Calculations on tetragonal lead(II) titanate with r2SCAN meta-GGA yield an average LO phonon energy of 65 meV.